First-principles data

With r2SCAN+U, we obtain for monoclinic Mn3NpO6F2 (space group #12) a unit cell volume of 296.4 Å³, a number of formula units Z of 2 and a volume per atom of 12.35 Å³.

With PET-OMat-S (machine-learned potential), we obtain for Cs2In2Br3F3 (space group R3m) a unit cell volume (hexagonal axes, 30 atoms) of 909.9 Å³.

With r2SCAN, we obtain for cubic Ba2BiHgO6 (space group #225) a unit cell volume of 629.6 Å³ and a number of formula units Z of 4.

Calculations on monoclinic Cu5Sn (space group #5) with AM05 yield a unit cell volume of 154.7 Å³, a number of atoms in the cell of 12 and a volume per atom of 12.89 Å³.

With r2SCAN, we obtain for tetragonal Mn6FeIr (space group #123) a unit cell volume of 109.1 Å³ and a number of atoms in the cell of 8.

Calculations on Ca2MgPdZn (space group Imm2) with PBE yield a unit cell volume (10 atoms) of 244.6 Å³.

Calculations on tetragonal SrTe3 (space group #113) with PBEsol yield a unit cell volume of 250.3 Å³, a number of atoms in the cell of 8 and a volume per atom of 31.29 Å³.

With HSE06, we obtain for orthorhombic Cu2Ag6In (space group #71) a unit cell volume (Z = 2) of 305.4 Å³.

Calculations on CaPb2Ti3O9 (space group P4mm) with PBEsol yield a unit cell volume (15 atoms) of 183.0 Å³ and a volume per atom of 12.20 Å³.

With RPBE, we obtain for cubic Ga3AlN4 (space group #215) a unit cell volume of 96.13 Å³ and a number of formula units Z of 1.

With r2SCAN, we obtain for cubic NiIn2 (space group #225) a unit cell volume (Z = 4) of 234.4 Å³ and a volume per atom of 19.53 Å³.

With r2SCAN, we obtain for hexagonal UPd2Al3 (space group #191) a unit cell volume of 106.0 Å³ and a number of formula units Z of 1.

Calculations on hexagonal Ti4PbC3 (space group #194) with r2SCAN yield a unit cell volume (Z = 2) of 204.5 Å³.

With SevenNet-l3i5 (machine-learned potential), we obtain for tetragonal LiFeAs (lithium iron arsenide) (space group #129) (remark: doubtful: it relaxed to a cell whose proportions differ from the given one's by over 8%) a unit cell volume of 90.64 Å³, a number of formula units Z of 2 and a volume per atom of 15.11 Å³.

With r2SCAN+D3(BJ), we obtain for NbW3Se3S5 (space group Pm) a unit cell volume (12 atoms) of 233.4 Å³.

With rev-vdW-DF2, we obtain for monoclinic O2BrF (space group #9) (remark: doubtful: two programs disagree under rev-vdW-DF2) a unit cell volume of 258.5 Å³ and a number of atoms in the cell of 16.

Calculations on monoclinic SnTiI8 (space group #3) with LDA yield a unit cell volume (10 atoms) of 357.9 Å³.

With PBE, we obtain for lorandite (TlAsS2) a unit cell volume of 926.7 Å³ and a number of atoms in the cell of 32.

With r2SCAN, we obtain for hexagonal MgRh3B4 (space group #176) a unit cell volume (Z = 2) of 165.4 Å³.

Calculations on tetragonal Hf2ZrTiO8 (space group #121) with SevenNet-l3i5+D3(BJ) (machine-learned potential) yield a unit cell volume of 263.9 Å³ and a number of formula units Z of 2.

Calculations on orthorhombic CaNiGe (space group #62) with PBEsol yield a unit cell volume (12 atoms) of 208.6 Å³.

With SG4, we obtain for orthorhombic NaTe (space group #55) a unit cell volume (8 atoms) of 219.2 Å³ and a volume per atom of 27.41 Å³.

Calculations on hexagonal Cu3Ge (copper germanide) (space group #187) with PBEsol yield a unit cell volume of 51.07 Å³ and a number of formula units Z of 1.

With vdW-DF3-opt2, we obtain for monoclinic ordered Mg0.5Zn0.5Se0.25Te0.75 (space group #8) a unit cell volume (16 atoms) of 469.9 Å³ and a volume per atom of 29.37 Å³.